- ZrRb2Br6 (Fm-3m): rVV10+U cell volume 1199 Å³, number of atoms in the cell 36
- LaSrBa2Se4 (P2/m): r²SCAN+rVV10 unit cell volume 257.0 Å³, number of atoms in the cell 8, volume per atom 32.13 Å³